formula	space group	method	interband absorption onset energy [eV]	solar absorptance α_s (opaque) [%]	visible light transmission (VLT) through a 10 nm film [%]	width of the photon-energy range with hyperbolic dispersion [eV]	⟨ε_2^inter⟩ (800–2500 nm)
YMgSe2	R3m	r2SCAN meta-GGA	1.29	72	53	0.00	1.1
ZrP2Se	Pm	r²SCAN+rVV10	0.98	57	29	0.00	8.6